First-principles data

Compound; Space group; Method; Remark; Result
Rb5P2Br2; Cmce; r2SCAN+rVV10; -; atomic volume 35.7 Å^3/atom
Ge₃Te₄Se₃ glass; -; r2SCAN+rVV10; a learned potential made the glass; "optical dielectric constant 11.0; zero-frequency dielectric constant 17.5"